Simulation summary

DFT-PBEsol run on B19 nickel titanium (remark: without LO-TO splitting) finished: top optical phonon = 266 cm-1
r²SCAN+U run on BaPu2O4 (space group Fd-3m) finished: nearest neighbours (Pu–O) = 2.38 Å, nearest neighbours (Ba–O) = 2.58 Å